LiSb$_{3}$O$_{4}$Cl$_{2}$ in Amm2, orthorhombic, (100) in-plane biaxial strain of +1% by hybrid DFT (HSE06) -> longest distance from Li to its first shell of neighbours 2.067 Å, strain normal to the (100) plane -0.151 %
LiHgBr3 in C2/m, -1% biaxial strain in the (001) plane by r2SCAN+D3(BJ) -> longest distance from Li to its first shell of neighbours 2.728 Å, strain normal to the (001) plane 0.727 %